First-principles data

1. orthorhombic Hf₃NbO₈ (space group #38): SevenNet-l3i5 (machine-learned potential) unit cell volume (24 atoms) 271.2 Å³
2. triclinic BaPbAl₄O₂(BO₃)₄ (space group #2): DFT (r2SCAN) conventional cell volume 608.6 Å³, number of atoms in the cell 48
3. trigonal Rb₂Sb₂Al₂O₇ (space group #164): DFT-PBE unit-cell volume (13 atoms) 246.7 Å³, volume per atom 18.97 Å³
4. trigonal CdZnO₂ (space group #156): DFT (LDA) unit cell volume 53.41 Å³, number of atoms in the cell 4
5. trigonal TaHfInC (space group #164): DFT-PBEsol volume of the unit cell (8 atoms) 129.5 Å³
6. cubic KBaHgSb (space group #216): SevenNet-l3i5 (machine-learned potential) cell volume (16 atoms) 610.5 Å³
7. Zr4Li (space group C2/m): DFT-PBEsol volume of the conventional unit cell 207.3 Å³, number of formula units Z 2
8. rhombohedral LuNiFeO₄ (space group #160): DFT-PBE volume of the unit cell (hexagonal axes) 248.0 Å³, number of atoms in the cell 21